| formula | theory | remark | static dielectric constant |
|---|---|---|---|
| a-Si–Ca–Y–O–N (26.7 at.% Si, 7.5 at.% Ca, 7.5 at.% Y, 30.9 at.% O and 27.4 at.% N) | r2SCAN | a learned potential made the glass | 11.1 |
| a-La16.7Ta16.7O66.7 | r2SCAN | a learned potential made the glass | 20.673 |
| a-Si19.8B16.2O64 | r2SCAN | a learned potential made the glass | 3.781 |
| amorphous Ge19Te54Se27 | r2SCAN | a learned potential made the glass | 18.921 |
| a-Zr19.7Ti7.6Y7.3O65.5 | r2SCAN | a learned potential made the glass | 23.369 |
| amorphous Ge44Sb5Te28Se23 | r2SCAN | a learned potential made the glass | 29.218 |
| amorphous Si51N38H11 at 2.671 g/cm³ | r2SCAN | a learned potential made the glass | 10.823 |
| a-Hf16Si9.9Mg6.4Ti3.2O64.5 | r2SCAN | a learned potential made the glass | 13.626 |
| amorphous Si67La27Ba6 oxide | r2SCAN | a learned potential made the glass | 9.838 |
| a-Si–Al–O–N (36.2 at.% Si, 5.9 at.% Al, 11 at.% O and 46.9 at.% N) | r2SCAN | a learned potential made the glass | 8.163 |
| Hf0.31Al0.28Ta0.21Si0.2Ox glass | r2SCAN | a learned potential made the glass | 10.993 |
| a-Al22.6Si8.4La7.3O61.7 | r2SCAN | a learned potential made the glass | 10.762 |
| a-Si20.8Al12.9B2.2O64.2 | r2SCAN | a learned potential made the glass | 4.700 |
| a-SbSe (atomic ratio Sb:Se = 45:55) | r2SCAN | a learned potential made the glass | 25.5 |
| amorphous Ge70Zn30 oxide | r2SCAN | a learned potential made the glass | 9.07 |
| amorphous Ti60Nb26Hf14 oxide | r2SCAN | a learned potential made the glass | 27.278 |